Hf8CN4 in R-3m, No. 166; r2SCAN; unit cell volume (hexagonal axes) 562.0 Å³; number of formula units Z 3
LaTe2 in P21/c; r2SCAN+rVV10; unit cell volume 384.4 Å³; number of atoms in the cell 12
BaFeNiP2 in F222; MACE-MPA-0 (machine-learned potential); unit cell volume (20 atoms) 366.1 Å³
TaSrNO2 in I4cm, No. 108; r2SCAN; unit cell volume (Z = 4) 264.8 Å³; volume per atom 13.24 Å³
Ir8Rh2Co in C2/m; MACE-MPA-0 (machine-learned potential); unit cell volume 309.8 Å³; number of atoms in the cell 22
pyrochlore dysprosium titanate; r2SCAN; unit cell volume 1026 Å³; number of atoms in the cell 88; volume per atom 11.66 Å³
dicobalt silicide in Pbcm, No. 57; r2SCAN; unit cell volume (Z = 4) 130.7 Å³
ordered Mg0.4Cd0.2Zn0.4O in R-3m, No. 166; PET-MAD-S 1.6 (machine-learned potential); unit cell volume (hexagonal axes) 305.8 Å³; number of atoms in the cell 30
Sc2In3B2N7 in I4mm; PET-OMat-S (machine-learned potential); unit cell volume 322.4 Å³; number of formula units Z 2
Ni2AsI in P-6m2, No. 187; PBE; unit cell volume 72.87 Å³; number of formula units Z 1
ScGaAl2N4 in R3m; PET-OMAD-S+D3(BJ) (machine-learned potential); unit cell volume (hexagonal axes, 24 atoms) 273.5 Å³
Cd2ZnGe3As6 in C2, No. 5; PBEsol; unit cell volume (24 atoms) 580.2 Å³; volume per atom 24.17 Å³
ZnRuBaH6 in P312, No. 149; r2SCAN; unit cell volume (Z = 1) 104.9 Å³
Na6Si3OS8 in P21/c, No. 14; r2SCAN+D3; unit cell volume 1521 Å³; number of formula units Z 4; volume per atom 21.12 Å³
Y4NO3 in Pm-3m, No. 221; OFR2; unit cell volume 109.7 Å³; number of atoms in the cell 8; volume per atom 13.72 Å³
PaInO4 in I41/a, No. 88; r2SCAN; unit cell volume 307.9 Å³; number of atoms in the cell 24
NbTa2C3 in Immm, No. 71; r2SCAN; unit cell volume 134.2 Å³; number of atoms in the cell 12; volume per atom 11.18 Å³
Ge5Si3 in Amm2, No. 38; PBEsol; unit cell volume 346.4 Å³; number of formula units Z 2
Zr2N in P42/mnm, No. 136; PBEsol; unit cell volume (Z = 2) 94.33 Å³; volume per atom 15.72 Å³
Al2In3BAs6 in P3m1, No. 156; PBEsol; unit cell volume 287.7 Å³; number of formula units Z 1
TiZnO2Cl2 in Pmm2, No. 25; PBE+D3(BJ); unit cell volume (Z = 1) 100.1 Å³
Zn4NiLa in P-6m2, No. 187; r2SCAN; unit cell volume (Z = 1) 101.6 Å³
Bi2CaO4 in Imma, No. 74; PBE; unit cell volume 488.7 Å³; number of formula units Z 4; volume per atom 17.45 Å³
AuRbI3 in C2/m, No. 12; vdW-DF3-opt2; unit cell volume (Z = 4) 787.4 Å³; volume per atom 39.37 Å³